{"formula": "Ta8W", "sg": "I4/mmm", "xc": "r2SCAN+rVV10, from the optical spectrum", "conduction-electron plasma energy [eV]": 6.95}
{"formula": "Co3Ni13", "sg": "Im-3m", "xc": "r2SCAN+rVV10, from the optical spectrum", "conduction-electron plasma energy [eV]": 6.44}
{"formula": "Co3GeSi5", "sg": "P3m1", "xc": "r2SCAN, from the optical spectrum", "conduction-electron plasma energy [eV]": 6.12}
{"formula": "Ho2FeAl3", "sg": "R-3m", "xc": "r2SCAN+rVV10, from the optical spectrum", "conduction-electron plasma energy [eV]": 4.01}
{"formula": "Zr5Sn4", "sg": "P6_3/mcm", "xc": "r2SCAN+rVV10, from the optical spectrum", "conduction-electron plasma energy [eV]": 2.88}